Calculated properties

r²SCAN predicts that V2ZrSe4 [Cm] has a 50 K vibrational entropy of 19.6 J/(mol K), a 100 K vibrational entropy of 73.5 J/(mol K), a 200 K vibrational entropy of 166.6 J/(mol K), a 298 K vibrational entropy of 230.3 J/(mol K), a 600 K vibrational entropy of 348.6 J/(mol K) and a 1000 K vibrational entropy of 436.8 J/(mol K).

r²SCAN predicts that Ir3Zr5 [P6_3/mcm] has a specific heat c at T = 300 K of 0.195 J/g·K and an electronic specific heat Cel of 4.8 J/(mol K).

r²SCAN predicts that Al4Pt3NiSr2 [P-4m2] has an E_hull of 52 meV atom⁻¹, an E_coh per atom of 4.87 eV atom⁻¹, a total density of states (TDOS) at EF of 0.49 per eV per atom, a γ_bare of 11.6 mJ/(mol K²), a crystallographic density Dx of 7.97 g/cm3 and an energy of formation including the spin-orbit interaction of -0.888 eV atom⁻¹.

r²SCAN+U predicts that Ni2GaO5B ludwigite has a 50 K vibrational entropy of 4.5 J/(mol K), a 100 K vibrational entropy of 24.3 J/(mol K), a 200 K vibrational entropy of 81.9 J/(mol K), a 298 K vibrational entropy of 135.9 J/(mol K), a 600 K vibrational entropy of 261.0 J/(mol K) and a 1000 K vibrational entropy of 367.2 J/(mol K).

r²SCAN predicts that La4IrSn3 [Pmm2] has an E_hull of 92 meV atom⁻¹, an E_coh per atom of 4.90 eV atom⁻¹, a total density of states (TDOS) at EF of 0.80 per eV per atom, a γ_bare of 15.04 mJ/(mol K²), a crystallographic density Dx of 7.57 g/cm3 and an energy of formation including the spin-orbit interaction of -0.819 eV atom⁻¹.

r²SCAN, harmonic predicts that D019 YAl3 [P63/mmc] has a first phonon band gap edge ratio from r2SCAN (upper/lower, 1 when there is no gap) of 1.07, a ZPVE (r²SCAN) of 41.5 meV atom⁻¹ and a DFT (r2SCAN) vibrational entropy at T = 298 K of 104.4 J/(mol K).

r²SCAN gives SnZnZrMg [Pmmm] an E_hull of 65 meV atom⁻¹, an E_coh per atom of 3.37 eV atom⁻¹, a total density of states (TDOS) at EF of 0.30 per eV per atom, a γ_bare of 2.80 mJ/(mol K²), a crystallographic density Dx of 6.36 g/cm3 and an energy of formation including the spin-orbit interaction of -0.339 eV atom⁻¹.

r²SCAN gives Au4Sr [C2/m] an E_hull of 57 meV atom⁻¹, an E_coh per atom of 3.58 eV atom⁻¹, a total density of states (TDOS) at EF of 0.29 per eV per atom, a γ_bare of 3.45 mJ/(mol K²), a crystallographic density Dx of 13.07 g/cm3 and an energy of formation including the spin-orbit interaction of -0.475 eV atom⁻¹.